Simulation summary

[HSE] magnesium molybdenum phosphide Mg3MoP4 [Pmn21] (remark: without LO-TO splitting): top optical phonon = 436 cm-1
[GGA-PBEsol] platinum boride Pt2B [P63/mmc], [0001], [11-20] shear strain component = +1.12% (remark: without LO-TO splitting): top optical phonon = 548 cm-1
[vdW-DF2] Al2PSb [R3m], +2.25% uniaxial strain along [0001] (remark: without LO-TO splitting): top optical phonon = 388 cm-1
[GGA-PBEsol] K3Rb3TeS2Se3 [R3] (remark: without LO-TO splitting): top optical phonon = 357 cm-1